Computed values

1. MgCd4HgS6 in Cm: DFT (PBEsol) conventional cell volume 588.9 Å³, number of atoms in the cell 24
2. Ir<sub>5</sub>Si<sub>3</sub> in R-3m: r2SCAN meta-GGA conventional cell volume (hexagonal axes, 24 atoms) 344.2 Å³